First-principles data

DFT (PBEsol) gives Al2VAsO8 (F-43m, #216) a direction-averaged hole mass mh (harmonic mean) of 1.580 m_0, a Voigt–Reuss–Hill shear modulus of 58.16 GPa, a VRH Young's modulus of 159.1 GPa, a highest Γ-point phonon frequency of the simulation cell of 995.7 cm^-1, an energy relative to the composition-weighted average of AlVO4 and AlAsO4 in their Fd-3m forms of 0.378 meV atom⁻¹ and a Poisson's ratio from the Hill-averaged bulk and shear moduli of 0.368.